Computed values

We ran PBE+U on RbCu<sub>2</sub>CoO<sub>3</sub> (#62) and found that its unit-cell volume is 546.6 Å³, its number of atoms in the cell is 28 and its volume per atom is 19.52 Å³.